First-principles data

crystal  space group  functional  result
Sc<sub>4</sub>CON<sub>2</sub>  I4/mmm  r²SCAN  unit-cell volume (16 atoms) 185.9 Å³; volume per atom 11.62 Å³
AgGa5S8  P-42m  HSE  unit cell volume (14 atoms) 310.2 Å³
CCoO₆W  No. 7  r²SCAN+U+rVV10  volume of the unit cell (Z = 4) 380.5 Å³
Y<sub>4</sub>O<sub>5</sub>  P-1  r²SCAN  cell volume V (Z = 8) 1205 Å³
TcClF<sub>3</sub>  P2<sub>1</sub>/c  r²SCAN+rVV10  volume of the unit cell (20 atoms) 323.6 Å³; volume per atom 16.18 Å³
Ge<sub>3</sub>Si<sub>3</sub>P<sub>4</sub>As<sub>2</sub>  Cm  PBE+D3(BJ)  unit cell volume (24 atoms) 490.7 Å³
Be<sub>3</sub>HgMg<sub>2</sub>Te<sub>6</sub>  Cm  r²SCAN  volume of the unit cell 677.3 Å³; number of atoms in the cell 24
Sb<sub>5</sub>Se<sub>5</sub>S<sub>2</sub>  C2/m  r²SCAN+rVV10  unit cell volume (24 atoms) 648.5 Å³; volume per atom 27.02 Å³
TlAl<sub>2</sub>  P-3m1  GGA-PBE  unit cell volume (3 atoms) 66.08 Å³
NbWNiAl<sub>3</sub>  R3m  MS1  unit cell volume (hexagonal axes, 18 atoms) 254.5 Å³; volume per atom 14.14 Å³
CsAu<sub>2</sub>SbSe<sub>4</sub>  I222  r²SCAN+rVV10  volume of the conventional unit cell (Z = 2) 518.7 Å³; volume per atom 32.42 Å³
Tl<sub>2</sub>TiWO<sub>6</sub>  Imma  HSE  unit-cell volume (Z = 4) 569.2 Å³
NaB<sub>3</sub>N  P-3m1  r²SCAN  cell volume V 92.40 Å³; number of formula units Z 2
MnTcI<sub>3</sub>Br<sub>3</sub>  P3  r²SCAN+U  cell volume 281.7 Å³; number of formula units Z 1
AgSn2Te3  Immm  GGA-PBEsol  volume of the conventional unit cell 335.7 Å³; number of formula units Z 2
skutterudite CeRu₄Sb₁₂  -  r²SCAN+rVV10  conventional cell volume (Z = 2) 802.3 Å³; volume per atom 23.60 Å³